Simulation summary

When a (10-10)-oriented surface of hexagonal WSi2 (W-terminated, with 2 Si beneath, from the bulk band edges) is calculated with HSE06, the surface electron affinity χ is 3.62 eV.